- rhombohedral AuPt (space group R-3m): HISS cell volume V (hexagonal axes, Z = 3) 96.92 Å³
- AlRuO4 (space group P2/c): r2SCAN cell volume (Z = 2) 115.6 Å³